DFT results

r²SCAN run on hafnium selenide (Hf2Se) (P63/mmc) finished: mean atomic volume = 21 Å^3/atom
r2SCAN+rVV10 run on mercury gold sulfide (HgAu2S2) (Ibam) finished: ΔH_f = -0.1 eV per atom
r²SCAN run on CeCO3F (P-62m) finished: calculated VBM–CBM gap = 0.9 eV
r2SCAN+rVV10 run on K2Hg3Ge2Te8 (C2) finished: modulus of elasticity in shear = 7 GPa, Young's modulus (Y) = 18 GPa
r²SCAN run on praseodymium iron aluminum silicide (Pr2FeAl4Si2) (I4/mmm) (remark: 4f moments left out) finished: largest atom-resolved magnetic moment = 1.49 μ_B, saturation magnetisation μ_0M_s = 0.00 T, magnitude of the spin polarisation of the Fermi-level density of states = 0.0 %, energy advantage of parallel spin alignment over the best alternative arrangement = -77 meV per magnetic atom
r²SCAN run on Co3Fe3AsP2 (Imm2) finished: ΔH_f = -0.2 eV per atom
r2SCAN+D3(BJ) run on ZnGeCl6 (C2), sheet, thickness of 2 layers finished: energy of cleavage = 0.2 J m-2
GGA-PBEsol run on indium aluminum gallium arsenide (In2AlGaAs4) (Pm), m/n superlattice, m = 2, n = 2 finished: calculated density = 5.138 g cm⁻³, mean nearest-neighbour distance = 2.496 angstrom, length of lattice vector a = 7.177 angstrom, b-axis lattice constant = 4.137 angstrom, unit cell dimension c = 13.63 angstrom, lattice parameter β (conventional cell) = 90.00 deg
PW91 run on hexagonal La2O2S (P-3m1), +3% isotropic strain within the (0001) plane finished: hole effective mass (harmonic mean over directions) = 2.038 m_0
r2SCAN+rVV10 run on terbium bismuth telluride (TbBiTe3) (C2/m) finished: calculated density = 6.98 g cm⁻³
HSE run on barium lead fluoride (BaPbF4) (P4/mmm) finished: calculated VBM–CBM gap = 5.3 eV
GGA-PBEsol run on cesium platinum carbide (Cs2PtC2) (P-3m1) finished: minimum optical phonon frequency ω_min at the Γ point (imaginary modes negative) = 26.61 1/cm, average lattice thermal conductivity at 300 K = 6.471 W/m·K, κ_ph(300 K) perpendicular to the c axis = 1.144 W/m·K, c-axis lattice thermal conductivity at 300 K = 17.12 W/m·K, isotropic average of the lattice thermal conductivity tensor at 300 K in the absence of isotopic disorder = 6.521 W/m·K
r²SCAN run on Pt-Cd compound Pt3Cd (Cmmm) finished: calculated VBM–CBM gap = 0.0 eV
r²SCAN run on W2EuSi2C (P4/mmm) finished: largest atom-resolved magnetic moment = 6.58 μ_B, saturation magnetisation μ_0M_s = 0.80 T, magnitude of the spin polarisation of the Fermi-level density of states = 15 %, energy advantage of parallel spin alignment over the best alternative arrangement = 5 meV per magnetic atom
PET-OMAD-S (machine-learned potential) run on Pb2SnS2Se (I4/mmm) finished: isotropic shear modulus μ (Hill approximation) = 23.74 GPa, Young's modulus E in the Hill approximation = 61.92 GPa, C11 = 84.58 GPa, C12 = 60.96 GPa, C13 = 11.50 GPa, C33 = 136.4 GPa
GGA-PBEsol run on Sn4TeSSe2 (P4/mmm), m/n superlattice, m = 2, n = 2 (remark: doubtful: differences from other cells or methods may come from unequal k-meshes, smearings or other settings) finished: mean atomic volume = 28 Å^3/atom